Computed values

Crystal	Symmetry	Theory	Computed band gap indirectness (E_dir − Eg) from the optimally tuned hybrid [eV]
cubic BAs	F-43m	an optimally tuned hybrid (PBE-based, with a spin-orbit correction)	2.19
SrBi2O6	P-31m	an optimally tuned hybrid (PBE-based, with a spin-orbit correction)	0.14